Simulation summary

Within r2SCAN+rVV10, Y6GeAs2Te3 (C2/m) is found to have a DOS-weighted average of E − EF over occupied As 4s states of -11.34 eV, an occupation n_4p per As atom of 4.0, a DOS-weighted average of E − EF over occupied As 4p states of -3.24 eV, an occupation n_5s per Te atom of 1.6, a DOS-weighted average of E − EF over occupied Te 5s states of -12.45 eV and an occupation n_5p per Te atom of 4.6.
Within r2SCAN+rVV10, Ag2SbS3 (Imm2) is found to have a DOS-weighted average of E − EF over occupied S 3p states of -3.14 eV.